* CaF<sub>2</sub>(111) with a RbLuS<sub>2</sub>(0001) overlayer: r²SCAN+rVV10 ideal work of separation (W<sub>sep</sub>) 0.185 J/m^2, d<sub>min</sub> (film–substrate) 3.15 Å, interface dipole (ID) -0.264 eV
* Rh(111) with a Ta(111) overlayer: r²SCAN+rVV10 ideal work of separation (W<sub>sep</sub>) 5.40 J/m^2, d<sub>min</sub> (film–substrate) 2.45 Å, work function difference (film minus the substrate) -1.29 eV